Computed values

At the r2SCAN with the gap of HSE06, with independent particles level, Sr3CaY2MgSn5O18 (P21/m) shows a largest principal value of the long-wavelength refractive index n∞ of 1.95 and an effective single-oscillator energy of 10.1 eV.